Computed values

[rVV10] tin manganese sulfide SnMn2S6 (P-3m1, No. 164): unit cell volume (9 atoms) = 180.2 Å³
[DFT (r2SCAN)] Fe2Ni8In (C2/m): conventional cell volume (22 atoms) = 254.8 Å³
[DFT (r2SCAN)] hafnium titanium nitride Hf3TiN5 (P63/mmc, No. 194): volume of the conventional unit cell = 213.7 Å³, number of atoms in the cell = 18
[DFT-PBEsol] lutetium aluminum tin oxide Lu2AlSn3O6 (C2/m, No. 12): unit cell volume = 358.0 Å³, number of atoms in the cell = 24